According to r2SCAN + SOC, C17H16ClN2O2P in P-1 has a valence spin splitting of 0.00 meV, a valence spin splitting coefficient α of 0.00 eV Å, a conduction spin splitting of 0.00 meV and a conduction spin splitting coefficient α of 0.00 eV Å.
According to r2SCAN + SOC, (NH4)2Mg3(SO4)3(OH)2·2H2O in Cmc2_1, No. 36 has a valence spin splitting of 0.00 meV and a conduction spin splitting of 0.00 meV.
According to r2SCAN + SOC, C16H12FeN8 in C2/c, No. 15 has a valence spin splitting of 0.00 meV, a valence spin splitting coefficient α of 0.00 eV Å, a conduction spin splitting of 0.00 meV and a conduction spin splitting coefficient α of 0.00 eV Å.
At the r2SCAN + SOC level, SrSnO2 in Pmmn shows a valence spin splitting of 0.00 meV, a valence spin splitting coefficient α of 0.00 eV Å, a conduction spin splitting of 0.00 meV and a conduction spin splitting coefficient α of 0.00 eV Å.
At the r2SCAN + SOC level, C12H9NO3S2 in P-1, No. 2 shows a valence spin splitting of 0.00 meV, a valence spin splitting coefficient α of 0.00 eV Å, a conduction spin splitting of 0.00 meV and a conduction spin splitting coefficient α of 0.00 eV Å.
According to r2SCAN + SOC, AlTiNbO6 in P42nm has a valence spin splitting of 0.00 meV and a conduction spin splitting of 0.00 meV.
According to r2SCAN + SOC, CsBr2F7 in P2_1/c, No. 14 has a valence spin splitting of 0.00 meV, a valence spin splitting coefficient α of 0.00 eV Å, a conduction spin splitting of 0.00 meV and a conduction spin splitting coefficient α of 0.00 eV Å.
According to r2SCAN + SOC, CsTlZrF6 in P312, No. 149 has a valence spin splitting of 6 meV, a conduction spin splitting of 21 meV and a conduction spin splitting coefficient α of 0.12 eV Å.
According to r2SCAN + SOC, Sr4Ta2O9 in Pbcn, No. 60 has a valence spin splitting of 0.00 meV, a valence spin splitting coefficient α of 0.00 eV Å, a conduction spin splitting of 0.00 meV and a conduction spin splitting coefficient α of 0.00 eV Å.
According to r2SCAN + SOC, LiAgHg2Br6 in R-3, No. 148 has a valence spin splitting of 0.00 meV, a valence spin splitting coefficient α of 0.00 eV Å, a conduction spin splitting of 0.00 meV and a conduction spin splitting coefficient α of 0.00 eV Å.
According to r2SCAN + SOC, C14H18ClNO3 in P-1 has a valence spin splitting of 0.00 meV, a valence spin splitting coefficient α of 0.00 eV Å, a conduction spin splitting of 0.00 meV and a conduction spin splitting coefficient α of 0.00 eV Å.
According to r2SCAN + SOC, NH4SbCl6 in C2/c, No. 15 has a valence spin splitting of 0.00 meV, a valence spin splitting coefficient α of 0.00 eV Å, a conduction spin splitting of 0.00 meV and a conduction spin splitting coefficient α of 0.00 eV Å.
At the r2SCAN + SOC level, Sr8N4S in F-43m, No. 216 shows a valence spin splitting of 0.00 meV and a conduction spin splitting of 0.00 meV.
According to r2SCAN + SOC, C11H9NO4 in P2_1, No. 4 has a valence spin splitting of 1 meV and a conduction spin splitting of 0.00 meV.
According to r2SCAN + SOC, K2VS3 in P-1, No. 2 has a valence spin splitting of 0.00 meV, a valence spin splitting coefficient α of 0.00 eV Å, a conduction spin splitting of 0.00 meV and a conduction spin splitting coefficient α of 0.00 eV Å.
According to r2SCAN + SOC, Na2Pb2O3 in C2/m, No. 12 has a valence spin splitting of 0.00 meV, a valence spin splitting coefficient α of 0.00 eV Å, a conduction spin splitting of 0.00 meV and a conduction spin splitting coefficient α of 0.00 eV Å.